Simulation summary

formula	symmetry	system	method	remark	enthalpy of formation [eV atom⁻¹]
Al3AcCaO7	P21	-	DFT-r2SCAN	-	-3.44
Ga2Pt2SrBa	P-3m1	-	DFT-PBEsol	-	-0.76
U2ScNa3Te6	C2/m	-	r2SCAN+rVV10	-	-1.23
boron monoselenide	P-3m1	-	vdW-DF-cx	-	-0.17
TaCrGaO6	P42nm	-	r2SCAN+U	-	-2.49
Sn2SrO5	Cmmm	-	DFT-r2SCAN	-	-2.12
CeEuAl3O7	Cmm2	-	r2SCAN+U	-	-3.50
InScY2N	P4/mmm	-	DFT-r2SCAN	-	-1.23
Cs6O(AsO4)Br	F-43m	-	r2SCAN+rVV10	-	-1.74
Al2Si2SbP	Pm	SL with (m, n) = (1, 1)	DFT-HSE06	-	-0.21
PtNiTa6	Pm-3	-	WC	doubtful: it includes the strain energy of another functional's geometry	-0.24
strontium gallate	P21	-	DFT-r2SCAN	-	-2.45
orthorhombic lanthanum rhodate	-	-	DFT-PBE	-	-2.12
Mg2GeS4	Pnma	-	DFT-r2SCAN	-	-1.17
AlInPSb	P3m1	-	DFT-PBEsol	-	-0.18
RhCoAs2	Pmn21	-	DFT-r2SCAN	-	-0.32